LiCl(100)/cubic BN(110), fit 2 by r2SCAN+rVV10 with HSE06 band edges -> valence band offset (film relative to the substrate) -0.550 eV, conduction band offset (film relative to the substrate) 1.55 eV
BaGeF6(10-10)/PbTe(100) by r2SCAN+rVV10 with HSE06 band edges -> valence band offset (film relative to the substrate) -5.98 eV, conduction band offset (film relative to the substrate) 2.19 eV
Ga2AsP(001) [zincblende (100)]/SrO(100) by r2SCAN+rVV10 with HSE06 band edges -> valence band offset (film relative to the substrate) 2.80 eV, conduction band offset (film relative to the substrate) -0.215 eV
F-43m GaAs(110) on R-3 CaSnF6(01-12) by r2SCAN+rVV10 with HSE06 band edges -> valence band offset (film relative to the substrate) 6.53 eV, conduction band offset (film relative to the substrate) -0.131 eV
I41/a SrAu2O4(100) on P63mc AlN(10-10) by r2SCAN+rVV10 with HSE06 band edges -> valence band offset (film relative to the substrate) 0.413 eV, conduction band offset (film relative to the substrate) -2.10 eV
KF(100)/CdP2(100) by r2SCAN+rVV10 with HSE06 band edges -> valence band offset (film relative to the substrate) -4.28 eV, conduction band offset (film relative to the substrate) 2.00 eV
Sr3Sn2O7(100)/tetragonal ZrO2(001) by r2SCAN+rVV10 with HSE06 band edges -> valence band offset (film relative to the substrate) 0.769 eV, conduction band offset (film relative to the substrate) -0.793 eV
CaF2(110)/Ag2GeO3(001) by r2SCAN+rVV10 with HSE06 band edges -> valence band offset (film relative to the substrate) -3.83 eV, conduction band offset (film relative to the substrate) 4.42 eV
ZnSiAs2(100)/BeTe(100), fit 2 by HSE06 hybrid DFT (remark: not checked against measurements) -> valence band offset (film relative to the substrate) -0.27 eV, conduction band offset (film relative to the substrate) -0.96 eV
Pbca HfO2(011) on P3121 GeO2(10-10) by r2SCAN+rVV10 with HSE06 band edges -> valence band offset (film relative to the substrate) 0.66 eV, conduction band offset (film relative to the substrate) 1.24 eV
Cu2HgSiSe4(010)/BaZnOS(001) by r2SCAN+rVV10 with HSE06 band edges -> valence band offset (film relative to the substrate) -0.05 eV, conduction band offset (film relative to the substrate) -2.39 eV
InGaSb2(100) [zincblende (110)]/LaFeO3(100) by r2SCAN+rVV10 with HSE06 band edges -> valence band offset (film relative to the substrate) 2.68 eV, conduction band offset (film relative to the substrate) -0.86 eV